Simulation summary

With r2SCAN+SOC, we obtain for conduction-band electrons in normal spinel TiMg<sub>2</sub>O<sub>4</sub> (remark: The electrons are so heavy that they may hop rather than move in bands, which the calculation assumes) a S (600 K, doping 1e+18 cm⁻³) of -923 uV/K, a S (600 K, doping 1e+19 cm⁻³) of -725 uV/K, a S (600 K, doping 1e+20 cm⁻³) of -526 uV/K and a S (600 K, doping 1e+21 cm⁻³) of -328 uV/K.

Calculations on holes in coesite (SiO2) in C2/c with r2SCAN+SOC yield a S (600 K, doping 1e+18 cm⁻³) of 778 uV/K, a S (600 K, doping 1e+19 cm⁻³) of 580 uV/K, a S (600 K, doping 1e+20 cm⁻³) of 383 uV/K and a S (600 K, doping 1e+21 cm⁻³) of 195 uV/K.

With r2SCAN+SOC, we obtain for conduction-band electrons in Ba<sub>3</sub>AsN in P6<sub>3</sub>/mmc (remark: The undoped crystal's own electrons and holes change the coefficient by 10 μV/K or more up to 10¹⁸ per cm³ at 900 K, and the second set's often at heavier doping and lower temperature too. Those values hang on the gap, and on giving electrons and holes the same relaxation time. r2SCAN usually makes a gap too narrow. HSE06 gives these bands a gap of 1.40 eV) a S (600 K, doping 1e+18 cm⁻³) of -555 uV/K, a S (600 K, doping 1e+19 cm⁻³) of -359 uV/K, a S (600 K, doping 1e+20 cm⁻³) of -180 uV/K and a S (600 K, doping 1e+21 cm⁻³) of -76 uV/K.

Calculations on conduction-band electrons in cubic Rb<sub>2</sub>Se with r2SCAN+SOC yield a S (600 K, doping 1e+18 cm⁻³) of -443 uV/K, a S (600 K, doping 1e+19 cm⁻³) of -249 uV/K and a S (600 K, doping 1e+20 cm⁻³) of -91 uV/K.

Calculations on conduction-band electrons in α-PbO2-type ZnF<sub>2</sub> with r2SCAN+SOC yield a S (600 K, doping 1e+18 cm⁻³) of -479 uV/K, a S (600 K, doping 1e+19 cm⁻³) of -284 uV/K and a S (600 K, doping 1e+20 cm⁻³) of -113 uV/K.

With r2SCAN+SOC, we obtain for p-type carriers in Ta<sub>3</sub>LuO<sub>9</sub> in P2<sub>1</sub>/m a S (600 K, doping 1e+18 cm⁻³) of 812 uV/K, a S (600 K, doping 1e+19 cm⁻³) of 613 uV/K, a S (600 K, doping 1e+20 cm⁻³) of 415 uV/K and a S (600 K, doping 1e+21 cm⁻³) of 219 uV/K.

With HSE06+SOC, we obtain for p-type carriers in AuNaO<sub>2</sub> in Cmcm a S (600 K, doping 1e+18 cm⁻³) of 745 uV/K, a S (600 K, doping 1e+19 cm⁻³) of 547 uV/K, a S (600 K, doping 1e+20 cm⁻³) of 352 uV/K and a S (600 K, doping 1e+21 cm⁻³) of 177 uV/K.

With r2SCAN+SOC, we obtain for electrons in Sr6ScAl(BO3)6 in R-3 (remark: The electrons are so heavy that they may hop rather than move in bands, which the calculation assumes) a S (600 K, doping 1e+18 cm⁻³) of -804 uV/K, a S (600 K, doping 1e+19 cm⁻³) of -606 uV/K, a S (600 K, doping 1e+20 cm⁻³) of -407 uV/K and a S (600 K, doping 1e+21 cm⁻³) of -202 uV/K.

Calculations on electrons in C6H4CdN4S2 in P21/m with HSE06+SOC yield a S (600 K, doping 1e+18 cm⁻³) of -754 uV/K, a S (600 K, doping 1e+19 cm⁻³) of -555 uV/K, a S (600 K, doping 1e+20 cm⁻³) of -357 uV/K and a S (600 K, doping 1e+21 cm⁻³) of -155 uV/K.

With r2SCAN+SOC, we obtain for conduction-band electrons in MgBi<sub>2</sub>O<sub>4</sub> in C2/m a S (600 K, doping 1e+18 cm⁻³) of -523 uV/K, a S (600 K, doping 1e+19 cm⁻³) of -327 uV/K, a S (600 K, doping 1e+20 cm⁻³) of -147 uV/K and a S (600 K, doping 1e+21 cm⁻³) of -55 uV/K.

With r2SCAN+SOC, we obtain for electrons in IrBr3 in C2/m a S (600 K, doping 1e+18 cm⁻³) of -778 uV/K, a S (600 K, doping 1e+19 cm⁻³) of -579 uV/K, a S (600 K, doping 1e+20 cm⁻³) of -383 uV/K and a S (600 K, doping 1e+21 cm⁻³) of -196 uV/K.

With HSE06+SOC, we obtain for p-type carriers in HfCu<sub>4</sub>S<sub>4</sub> in I-42m a S (600 K, doping 1e+18 cm⁻³) of 811 uV/K, a S (600 K, doping 1e+19 cm⁻³) of 613 uV/K, a S (600 K, doping 1e+20 cm⁻³) of 416 uV/K and a S (600 K, doping 1e+21 cm⁻³) of 226 uV/K.

Calculations on holes in KCd4As3 in R-3m with r2SCAN+SOC (remark: The undoped crystal's own electrons and holes change the coefficient by 10 μV/K or more up to 10¹⁹ per cm³ at 300 K, up to 10²⁰ at 600 K and up to 10²⁰ at 900 K, and the second set's often at heavier doping and lower temperature too. Those values, of which some even have their sign reversed, hang on the gap, and on giving electrons and holes the same relaxation time. r2SCAN usually makes a gap too narrow) yield a S (600 K, doping 1e+18 cm⁻³) of -82 uV/K, a S (600 K, doping 1e+19 cm⁻³) of -54 uV/K, a S (600 K, doping 1e+20 cm⁻³) of 123 uV/K and a S (600 K, doping 1e+21 cm⁻³) of 62 uV/K.

With r2SCAN+SOC, we obtain for conduction-band electrons in claudetite I (As<sub>2</sub>O<sub>3</sub>) a S (600 K, doping 1e+18 cm⁻³) of -643 uV/K, a S (600 K, doping 1e+19 cm⁻³) of -445 uV/K, a S (600 K, doping 1e+20 cm⁻³) of -253 uV/K and a S (600 K, doping 1e+21 cm⁻³) of -98 uV/K.

With HSE06+SOC, we obtain for conduction-band electrons in Au<sub>3</sub>Rb<sub>3</sub>Sb<sub>2</sub> in R-3m a S (600 K, doping 1e+18 cm⁻³) of -487 uV/K, a S (600 K, doping 1e+19 cm⁻³) of -296 uV/K, a S (600 K, doping 1e+20 cm⁻³) of -155 uV/K and a S (600 K, doping 1e+21 cm⁻³) of -68 uV/K.

Calculations on p-type carriers in 2H-GaAs with r2SCAN+SOC (remark: The undoped crystal's own electrons and holes change the coefficient by 10 μV/K or more up to 10¹⁸ per cm³ at 900 K, and the second set's often at heavier doping and lower temperature too. Those values hang on the gap, and on giving electrons and holes the same relaxation time. r2SCAN usually makes a gap too narrow. HSE06 gives these bands a gap of 1.23 eV) yield a S (600 K, doping 1e+18 cm⁻³) of 513 uV/K, a S (600 K, doping 1e+19 cm⁻³) of 322 uV/K, a S (600 K, doping 1e+20 cm⁻³) of 162 uV/K and a S (600 K, doping 1e+21 cm⁻³) of 64 uV/K.

Calculations on p-type carriers in La<sub>2</sub>TeO<sub>6</sub> in P2<sub>1</sub>2<sub>1</sub>2<sub>1</sub> with r2SCAN+SOC (remark: The holes are so heavy that they may hop rather than move in bands, which the calculation assumes) yield a S (600 K, doping 1e+18 cm⁻³) of 802 uV/K, a S (600 K, doping 1e+19 cm⁻³) of 604 uV/K, a S (600 K, doping 1e+20 cm⁻³) of 405 uV/K and a S (600 K, doping 1e+21 cm⁻³) of 204 uV/K.

With r2SCAN+SOC, we obtain for conduction-band electrons in Al<sub>4</sub>La<sub>2</sub>O<sub>9</sub> in Pbam a S (600 K, doping 1e+18 cm⁻³) of -761 uV/K, a S (600 K, doping 1e+19 cm⁻³) of -563 uV/K, a S (600 K, doping 1e+20 cm⁻³) of -365 uV/K and a S (600 K, doping 1e+21 cm⁻³) of -170 uV/K.

With HSE06+SOC, we obtain for electrons in 15R-ZnS in R3m a S (600 K, doping 1e+18 cm⁻³) of -380 uV/K and a S (600 K, doping 1e+20 cm⁻³) of -61 uV/K.

With r2SCAN+SOC, we obtain for p-type carriers in Tm(HCO<sub>2</sub>)<sub>3</sub> in R3m a S (600 K, doping 1e+18 cm⁻³) of 832 uV/K, a S (600 K, doping 1e+19 cm⁻³) of 634 uV/K, a S (600 K, doping 1e+20 cm⁻³) of 435 uV/K and a S (600 K, doping 1e+21 cm⁻³) of 235 uV/K.

With r2SCAN+SOC, we obtain for conduction-band electrons in Ca<sub>2</sub>Si<sub>5</sub>N<sub>8</sub> in Cc a S (600 K, doping 1e+18 cm⁻³) of -514 uV/K, a S (600 K, doping 1e+19 cm⁻³) of -318 uV/K, a S (600 K, doping 1e+20 cm⁻³) of -140 uV/K and a S (600 K, doping 1e+21 cm⁻³) of -32 uV/K.

Calculations on p-type carriers in RhNbGe in F-43m with HSE06+SOC yield a S (600 K, doping 1e+18 cm⁻³) of 727 uV/K, a S (600 K, doping 1e+19 cm⁻³) of 530 uV/K, a S (600 K, doping 1e+20 cm⁻³) of 338 uV/K and a S (600 K, doping 1e+21 cm⁻³) of 182 uV/K.

With r2SCAN+SOC, we obtain for p-type carriers in ordered BaHf<sub>0.5</sub>Ti<sub>0.5</sub>O<sub>3</sub> in P4mm a S (600 K, doping 1e+18 cm⁻³) of 724 uV/K, a S (600 K, doping 1e+19 cm⁻³) of 526 uV/K, a S (600 K, doping 1e+20 cm⁻³) of 329 uV/K and a S (600 K, doping 1e+21 cm⁻³) of 144 uV/K.

Calculations on holes in orthorhombic BaSi2 in Pnma with r2SCAN+SOC (remark: The undoped crystal's own electrons and holes change the coefficient by 10 μV/K or more up to 10¹⁸ per cm³ at 900 K, and the second set's often at heavier doping and lower temperature too. Those values hang on the gap, and on giving electrons and holes the same relaxation time. r2SCAN usually makes a gap too narrow. HSE06 gives these bands a gap of 1.28 eV) yield a S (600 K, doping 1e+18 cm⁻³) of 614 uV/K, a S (600 K, doping 1e+19 cm⁻³) of 417 uV/K, a S (600 K, doping 1e+20 cm⁻³) of 231 uV/K and a S (600 K, doping 1e+21 cm⁻³) of 87 uV/K.